Simulation summary

MgCu2-type BaPd2, (3 1 1) surface; r²SCAN; work function 2.79 eV
amorphous In84Zn16 oxide; r2SCAN with HSE06's shift (remark: a learned potential made the glass); refractive index at 633 nm 2.167
Ta6CN2 [P-31m, no. 162]; r²SCAN; formation energy -0.91 eV per atom
AsSe2 [C2, no. 5]; r2SCAN+rVV10; lattice thermal conductivity along a at 300 K by the Boltzmann equation in r2SCAN 1.45 W/(m K); lattice thermal conductivity along b at 300 K by the Boltzmann equation in r2SCAN 1.28 W/(m K); lattice thermal conductivity along c at 300 K by the Boltzmann equation in r2SCAN 0.66 W/(m K); free path beyond which half of the heat is carried at 300 K by the Boltzmann equation in r2SCAN 9.9 nm; mean lattice thermal conductivity with one isotope of each element at 300 K by the Boltzmann equation in r2SCAN 1.02 W/(m K); share of the heat-carrying phonons' scattering that is by four-phonon collisions at 300 K by the Boltzmann equation in r2SCAN 16.9 %
PtSi(110)/Si(111) contact with Te dopant atoms on interfacial Si sites, areal density 1.3 × 10¹⁴ cm⁻²; HSE (remark: an idealized interface; the same calculation in r2SCAN failed its lab check); electron barrier 0.50 eV; hole barrier 0.65 eV
K4Ru2OBr10 [I4/mmm]; r2SCAN+rVV10; energy above hull 2 meV/atom; cohesive energy 3.28 eV/atom; density 4.00 g/cm³
Pd8Ge2Bi [C2/m, no. 12]; r²SCAN; reflectance (450 nm) 51 %; reflectance (550 nm) 55 %; reflectance (633 nm) 58 %; reflectance (650 nm) 58 %
Nd6Si4S17 [P-1, no. 2]; r²SCAN; mean Bader basin volume (Nd) 19.4 Å³; mean Bader basin volume (Si) 5.4 Å³; mean Bader basin volume (S) 29.0 Å³
ErAsTe [Pnma, no. 62]; rev-vdW-DF2; density 8.38 g/cm³; energy above competing phases -73 meV/atom
TeSe2 [C2], -1% uniaxial strain along [010]; r2SCAN+D3(BJ); lowest optical phonon at the zone centre (negative if imaginary) 104.0 cm⁻¹
monoclinic ZnWO4(010)/orthorhombic Si2N2O(010) heterojunction; r2SCAN+rVV10 with HSE06 band edges; valence offset (film less substrate) -1.96 eV; conduction offset (film less substrate) -4.26 eV
Ga4NbO8 [C2/m], (20-1) surface, ending in O over Ga; r²SCAN; surface energy 0.91 J/m²
Ag2CuF4 [Cmce, no. 64], +1% biaxial strain parallel to (001); SevenNet-0 (machine-learned potential) (remark: doubtful: it relaxed to a cell whose proportions differ from the given one's by over 8%); volume 16.3 Å³ per atom
Al2Te2Se [Imm2]; DD-r2SCANH with spin-orbit coupling; theoretical band gap 2.99 eV
FrSeO2Cl [P21/m]; r2SCAN+rVV10; energy above hull 20 meV/atom; density 4.65 g/cm³; formation energy with spin-orbit coupling -1.337 eV/atom
Mn2MoO6 [C2/m]; r2SCAN+U; density 4.66 g/cm³; energy above competing phases 231 meV/atom